SrHfSi2O7 in C2 / DFT-r2SCAN / energy above the convex hull: 26 meV/atom / cohesion energy: 6.74 eV/atom / calculated density: 5.13 g cm⁻³ / ΔE_f with SOC: -3.343 eV/atom
tetragonal Nb2RuPd in P4/mmm / DFT-r2SCAN / formation enthalpy: -0.26 eV/atom